First-principles data

1. SrIr₂ (Fd3̄m): r2SCAN electric field gradient (EFG) V_zz at strontium nuclei 0.00 ×10²¹ V/m²
2. InSn₂Te₃ (Immm): r²SCAN+rVV10 bulk modulus K 46 GPa
3. NiZrBr₆ (P3̄1m): r²SCAN+U+rVV10 formation energy from the elements -1.20 eV atom⁻¹
4. FeAu (R-3m), spins alternating (11-20) planes: PBEsol mean atomic volume 14.6 Å³ per atom